Computed values

ScMg2In (Cmcm)
functional: r2SCAN
spectral reflectance R(λ) at 450 nm: 52 %
spectral reflectance R(λ) at 550 nm: 58 %
spectral reflectance R(λ) at 633 nm: 61 %
spectral reflectance R(λ) at 650 nm: 62 %

ScFeRu (Imma)
functional: r2SCAN
spectral reflectance R(λ) at 450 nm: 56 %
spectral reflectance R(λ) at 550 nm: 60 %
spectral reflectance R(λ) at 633 nm: 62 %
spectral reflectance R(λ) at 650 nm: 63 %

Sc2CoPd (P4/mmm)
functional: r2SCAN
spectral reflectance R(λ) at 450 nm: 46 %
spectral reflectance R(λ) at 550 nm: 38 %
spectral reflectance R(λ) at 633 nm: 44 %
spectral reflectance R(λ) at 650 nm: 46 %

Sc3Zn2In3 (P-62m)
functional: r2SCAN
spectral reflectance R(λ) at 450 nm: 44 %
spectral reflectance R(λ) at 550 nm: 54 %
spectral reflectance R(λ) at 633 nm: 54 %
spectral reflectance R(λ) at 650 nm: 54 %